{"formula": "HgRb₂Se₄Sn", "sg": "I4̄2m, no. 121", "xc": "r2SCAN+rVV10", "hull distance [meV per atom]": 0.0, "cohesive energy E_c [eV atom⁻¹]": 2.97, "mass density [g/cm^3]": 5.58, "DFT+SOC formation energy [eV atom⁻¹]": -0.886}
{"formula": "Ba₃Cu₂F₂O₄", "sg": "I4/mmm, no. 139", "xc": "r²SCAN", "hull distance [meV per atom]": 24, "cohesive energy E_c [eV atom⁻¹]": 4.93, "mass density [g/cm^3]": 6.19}